Computed values

DFT (PBEsol) predicts that Al2CuAgAu4 in R-3m has a density of states within about 0.2 eV of the Fermi energy of 0.258 states/eV per atom. DFT (r2SCAN) predicts that ZnPdBa in P213 has a plasma energy ħω_p of 2.46 eV, a Fermi-surface rms average of vF of 2.94 ×10⁵ m/s and a ρ0λ product of 25.6 ×10⁻¹⁶ Ω m². r2SCAN+U+rVV10 predicts that MnLaTl2Br8 in P-1 has an effective mass of electrons at an angle of 19° to [1−10] of 1.1 m_0, a me* (19° from c*) of 1.7 m_0 and an effective mass of electrons at an angle of 4° to [110] of 5.3 m_0. CHGNet 0.3.0 (machine-learned potential) gives Si3C in Imm2 (-4.5% biaxial strain in the (001) plane) a min. optical phonon freq. at Γ (imag. as negative) of 51.46 cm-1.